Computed values

We ran DFT-r2SCAN on CaGa2O4 (Fd-3m) and found that its magnetic moment is 0.00 μB per formula unit.

When Zr3Zn2 (P42/mnm) is calculated with DFT-r2SCAN, the magnetic moment is 1.65 μB per formula unit.